* Pd3PtB in Imma: r2SCAN states at the Fermi level 0.33 per eV per atom
* LaPtSiSn in P2_1/m: r2SCAN states at the Fermi level 0.34 per eV per atom
* AuCuLa2Pt in P2_1/m: r2SCAN states at the Fermi level 0.64 per eV per atom
* RuZn in P4/nmm: r2SCAN states at the Fermi level 0.37 per eV per atom
* Pd2Sb in Cmc2_1: r2SCAN states at the Fermi level 0.24 per eV per atom
* CaFSbTe2 in P4/nmm: r²SCAN+rVV10 states at the Fermi level 0.019 per eV per atom
* AlCr7Ta3V in P3m1: r2SCAN states at the Fermi level 0.66 per eV per atom
* Ra2BiIrO6 in Fm-3m: r2SCAN states at the Fermi level 0.35 per eV per atom
* Ir2ZnZr3 in P4/mmm: r2SCAN states at the Fermi level 0.63 per eV per atom
* AsCoCr in P-62m: r2SCAN states at the Fermi level 0.37 per eV per atom
* CuAlOSe in P4/nmm: r2SCAN states at the Fermi level 0.22 per eV per atom
* BHf2InTi in P4/mmm: r2SCAN states at the Fermi level 0.15 per eV per atom
* Au8Mg3 in C2/m: r2SCAN states at the Fermi level 0.26 per eV per atom
* BiCu2O3 in C2/m: r²SCAN+U states at the Fermi level 0.038 per eV per atom
* CrHf6Ru5 in Immm: r2SCAN states at the Fermi level 0.39 per eV per atom
* Ti3In in Pm-3m: r2SCAN states at the Fermi level 0.58 per eV per atom
* GeNRu2Sr in Cmcm: r2SCAN states at the Fermi level 0.53 per eV per atom
* FeGaNi in P3m1: r2SCAN states at the Fermi level 0.49 per eV per atom
* In5SnY6 in Immm: r2SCAN states at the Fermi level 0.47 per eV per atom
* Co2Pt2Zr7 in Imm2: r2SCAN states at the Fermi level 0.97 per eV per atom
* As3BiLa6Te2 in C2/m: r²SCAN+rVV10 states at the Fermi level 0.39 per eV per atom
* Ca2PdZn2 in C2/c: r2SCAN states at the Fermi level 0.49 per eV per atom
* AuGeTe3Y in Cmcm: r²SCAN+rVV10 states at the Fermi level 0.12 per eV per atom
* CrGa3Pt4Sr2 in P-4m2: r2SCAN states at the Fermi level 0.48 per eV per atom